First-principles data

Au3 Hf1 S4 (space group P4̄3m, cubic) by mBEEF → volume of the unit cell 208.6 Å³, number of atoms in the cell 8
nickeline (NiAs) (space group P63/mmc) by DFT-PBEsol → volume of the unit cell (4 atoms) 55.97 Å³
Co2 Fe1 Ni2 (space group R3̄m, rhombohedral) by MEAM (force field) → volume of the unit cell (hexagonal axes) 167.8 Å³, number of formula units Z 3, volume per atom 11.19 Å³
Ba3Hf2O7 (space group I4/mmm) by WC → volume of the unit cell (Z = 2) 374.0 Å³, volume per atom 15.58 Å³